Computed values

Q: What does r2SCAN give for the Cs3MgH5(1 1 0) surface [I4/mcm] (top layer Cs, then 2 H, from the bulk band edges)?
A: The surface EA is 0.18 eV.

Q: What does HSE06 give for the BaZrSi2O7(0 1 0) surface [P21/c] (top layer Zr, then Ba, from the bulk band edges)?
A: The surface EA is -0.62 eV.

Task: estimate the r2SCAN result for the ordered CuIn0.5Al0.5Se1.5S0.5(1 0 0) surface [P1] (top layer Se, then In, Se and Al, from the bulk band edges).
Answer: surface EA 4.46 eV

Q: What does rev-vdW-DF2 give for the double perovskite Sr2ScNbO6(0 1 0) surface [P21/c] (8.5 Å thin film)?
A: The surface EA is 3.26 eV.

Task: estimate the LAK result for a neutral H vacancy in a sheet of LiH2N (48-atom cell).
Answer: EA 2.96 eV

Q: What does r²SCAN+D3(BJ) give for the Li4BaBi2(10-10) surface [R-3m] (5.6 Å thin film) (remark: doubtful: the cells may differ in a second way, such as a distortion that only some of them made, so their differences needn't come from the stated change)?
A: The surface EA is 2.40 eV.

In the lab, Ge (cubic, Fd-3m) shows a surface electron affinity of 4.13 eV.
Task: estimate the r2SCAN result for the (10-11) surface of 4H-Ge [P63/mmc] (ending in Ge over Ge and Ge, from the bulk band edges).
Answer: surface EA 4.24 eV

Task: estimate the HISS+SOC result for the (010) surface of Ba2HgO2Br2 [C2/m] (6.4 Å film).
Answer: surface EA 1.52 eV

Q: What does r²SCAN+U give for the double perovskite Ba2MnWO6(1 0 0) surface [Fm-3m] (top layer O, then 2 Ba, from the bulk band edges)?
A: The surface EA is 0.81 eV.

Task: estimate the HSE06 result for the perovskite TmVO3(1 2 1) surface (top layer 2 O, then 2 O and O, from the bulk band edges) (remark: 4f levels left out).
Answer: surface EA 2.66 eV

Task: estimate the HISS result for the (10-10) surface of CsVMo2O8 [P-3m1] (14.7 Å film).
Answer: surface EA 3.35 eV

Q: What does HSE06 give for the B20 OsSi(1 1 1) surface (top layer half a layer of Os, then 3 Si, from the bulk band edges)?
A: The surface EA is 3.74 eV.

Q: What does HSE06 give for the Gd2OSe2(0 0 1) surface [Pnma] (top layer Se, then Gd, Gd, O, Se and Se, from the bulk band edges)?
A: The surface EA is 3.95 eV.

Q: What does HSE06 give for the (0001) surface of K6Na3AlSb4 [P63/mmc] (ending in half a plane of K over Sb, from the bulk band edges)?
A: The surface EA is 1.41 eV.

Q: What does r²SCAN+U give for the Rb4Fe2O5(1 1 -1) surface [C2/c] (top layer RbO, then Rb, from the bulk band edges)?
A: The surface EA is 0.23 eV.

Q: What does r²SCAN+rVV10 give for the ordered Hg0.25Zn0.75Se(1 0 0) surface [Pmn21] (top layer Se, then 2 Zn, from the bulk band edges)?
A: The surface EA is 4.65 eV.